Simulation summary

Al1 Cu1 S4 Zn2 (No. 121), (101) facet by RPBE (remark: on (101), with the saddle 0.16 eV below the gas) → barrier to splitting gaseous H2O in RPBE 0.00 eV
Au1 Ru1 Ta2 (No. 129), (001) facet by RPBE (remark: on (001), nearest to Au) → barrier to splitting gaseous H2O in RPBE 1.72 eV, transition-state energy for splitting H2O in RPBE 1.72 eV